Calculated properties

- monoclinic Pb2VO2(SeO3)2Cl (P2_1): r2SCAN bulk over shear modulus 1.69, longitudinal sound speed 3.55 km/s, transverse sound speed 2.04 km/s, mean sound speed 2.27 km/s, Debye temperature 269 K, minimum lattice thermal conductivity 0.67 W/(m K)
- rhombohedral Ba3ZnSe4 (R-3c), -0.8% uniaxial deformation along [0001]: GW (G₀W₀@HSE06) onset of strong absorption (10 per μm) 3.890 eV, reflectance at 589 nm 15.38 %, refractive index at 589 nm 2.291, extinction coefficient at 589 nm 0.000, refractive index at 193 nm 2.788, extinction coefficient at 193 nm 1.471